First-principles data

1. ZnHgSe₂ in Pna2₁: r²SCAN magnetic moment 0.00 μB per formula unit
2. IrZr₂₄O₄₇ in P1: r²SCAN magnetic moment 1.00 μB per formula unit